First-principles data

tetragonal Cu2InGaS4 (#82) (under uniaxial strain of +1.5% in the [110] direction, other dimensions fixed) was studied in hybrid DFT (HSE06), where its lowest optical phonon at the zone centre (negative if imaginary) equals 73.20 cm⁻¹.